DFT-r2SCAN gives FeMn₃ in P4/mmm a ρ × λ (worst axis) of 19.9 ×10⁻¹⁶ Ω m² and a degree of transport spin polarisation of -34 %.
r2SCAN+rVV10 gives a random alloy of Bi0.2As1.8Te3 in R-3m a V/N of 29.6 Å³/atom.
r2SCAN+rVV10 predicts that SnSrTeSe in Pmm2 has an energy above hull (E_hull) of 112 meV per atom, a crystal binding energy relative to isolated atoms of 3.88 eV per atom, a ρ of 5.19 g/cm3 and a spin-orbit-corrected formation energy per atom of -1.215 eV per atom.
SevenNet-l3i5 (machine-learned potential) gives HfNb3Co8Ru4 in Pm-3m a lowest zone-center optical phonon frequency (negative if imaginary) of -116.7 cm⁻¹.